Simulation summary

Within PET-OMat-S (machine-learned potential), orthorhombic Nb4NiPt3 in Fmm2 is found to have a cell volume V (Z = 4) of 515.8 Å³ and a volume per atom of 16.12 Å³.

monoclinic AgIn in C2/m was studied in r2SCAN, where its unit-cell volume equals 83.52 Å³, its number of formula units Z equals 2 and its volume per atom equals 20.88 Å³.

tetragonal AuLi3 in P4/mmm was studied in PBEsol, where its unit cell volume (4 atoms) equals 76.80 Å³ and its volume per atom equals 19.20 Å³.

RhZr2 in I4/mcm was studied in PET-OMAD-S (machine-learned potential), where its volume of the conventional unit cell equals 229.8 Å³ and its number of formula units Z equals 4.

rhombohedral Pd3Tl2SeS in R3m was studied in r2SCAN, where its unit-cell volume (hexagonal axes) equals 435.0 Å³ and its number of atoms in the cell equals 21.

hexagonal Co6TiSiGe5 in P6mm was studied in SevenNet-l3i5 (machine-learned potential), where its volume of the unit cell equals 166.4 Å³, its number of formula units Z equals 1 and its volume per atom equals 12.80 Å³.

Within LDA, triclinic C10H4N2S2 in P-1 is found to have a cell volume (Z = 1) of 198.2 Å³.

Within r2SCAN, TaPd2Cu in I4/mmm is found to have a volume of the conventional unit cell of 116.1 Å³ and a number of atoms in the cell of 8.

Within PET-OMat-S (machine-learned potential), ZnAg2Mn2O6 in R-3 is found to have a cell volume V (hexagonal axes, Z = 3) of 399.7 Å³ and a volume per atom of 12.11 Å³.

Within optPBE-vdW, tetragonal Mg2Y3 in P4/mmm is found to have a conventional cell volume of 284.4 Å³ and a number of atoms in the cell of 10.

Within r²SCAN+U, rhombohedral RbIn2UBr6 in R3 is found to have a conventional cell volume (hexagonal axes) of 1236 Å³, a number of formula units Z of 3 and a volume per atom of 41.20 Å³.

Within r2SCAN, tetragonal YCuMg5 in P4/mmm is found to have a unit-cell volume (Z = 1) of 160.1 Å³.